First-principles data

formula  space group  theory  result
orthorhombic CoLi2P4O12  Pbcn, #60  HSE06  unit cell volume 927.2 Å³; number of atoms in the cell 76
HgBiSb  I4mm  r2SCAN+rVV10  conventional cell volume 181.6 Å³; number of atoms in the cell 6
hexagonal Al6FeGe2  P-62m, #189  r2SCAN  volume of the conventional unit cell 142.1 Å³; number of atoms in the cell 9; volume per atom 15.79 Å³
monoclinic CrLi2OF5  Cm, #8  PBEsol  volume of the conventional unit cell (Z = 2) 203.8 Å³
rhombohedral Ni15Mg2Sr2  R-3m, #166  r2SCAN  volume of the conventional unit cell (hexagonal axes, Z = 3) 760.9 Å³
rhombohedral TiSi3C4  R3m, #160  GFN1-xTB (tight binding)  conventional cell volume (hexagonal axes, Z = 3) 270.8 Å³; volume per atom 11.28 Å³
tetragonal Nb5BaK4O15  P4/mmm, #123  r2SCAN  conventional cell volume (25 atoms) 325.8 Å³; volume per atom 13.03 Å³
tetragonal AlBe2Zr2  P4/mbm, #127  r2SCAN  cell volume 158.3 Å³; number of atoms in the cell 10